Calculated properties

trigonal HfMn3(10-10) slab (P3m1)
functional: r²SCAN
surface formation energy: 2.0 J/m2

AlMo3O8 (P-1), (10-1) surface
functional: r²SCAN
surface formation energy: 1.5 J/m2